- Ag2InGaO4 [P-3m1]: PBEsol volume of the conventional unit cell (8 atoms) 105.8 Å³
- monoclinic Na3Y(BO3)2 [P2_1/c, no. 14]: r²SCAN volume of the conventional unit cell (Z = 2) 286.8 Å³
- tetragonal KInSe2 [I-42d, no. 122]: MACE-MPA-0 (machine-learned potential) volume of the conventional unit cell (Z = 4) 548.7 Å³
- FrAgS [Cmcm]: PET-MAD-S 1.6+D3(BJ) (machine-learned potential) (remark: doubtful: it relaxed to a cell whose proportions differ from the given one's by over 8%) volume of the conventional unit cell (Z = 4) 416.3 Å³, volume per atom 34.69 Å³
- rhombohedral Sn2TeS [R-3m, no. 166]: r2SCAN+rVV10 volume of the conventional unit cell (hexagonal axes) 332.5 Å³, number of formula units Z 3, volume per atom 27.71 Å³
- Ti3Ni4 [I4/mmm]: r²SCAN volume of the conventional unit cell 181.0 Å³, number of atoms in the cell 14
- orthorhombic TlVF8 [Amm2, no. 38]: PBEsol volume of the conventional unit cell 270.4 Å³, number of formula units Z 2
- orthorhombic Zr2Co3NiSi4 [C222, no. 21]: SevenNet-l3i5 (machine-learned potential) volume of the conventional unit cell 272.9 Å³, number of atoms in the cell 20, volume per atom 13.65 Å³